Calculations on O vacancy in CaTiSiO5 in C2/c (site 4e at 0 0.07 0.25) with r²SCAN with HSE06 band edges (remark: further charges may be stable) yield a double donor level (2+/+) above Ev of 3.82 eV and a double donor level (2+/+) below Ec of 0.87 eV.

Calculations on AuLuSrSTe2 in Cmcm with r2SCAN (remark: doubtful) yield a one-third of the trace of the high-frequency dielectric tensor of 8.422 and a long-wavelength index of refraction (isotropic average) of 2.902.

With HSE06, we obtain for the (100) surface plane of anhydrite (CaSO4) (O termination above CaSO2, from the bulk band edges) a surface electron affinity (EA) of 0.76 eV.

Calculations on rhombohedral HoOF (temp. 600 K) with r2SCAN yield a κL of 3.4 W m-1 K-1, a κL (isotopically pure) of 3.4 W m-1 K-1, a lattice thermal conductivity at a grain size of 100 nm of 2.8 W m-1 K-1, a lattice thermal diffusivity of 1.1 mm²/s, a CV of 3.08 MJ/(m³ K) and a mode-heat-capacity-weighted average anharmonic linewidth as a percentage of frequency of 6.3.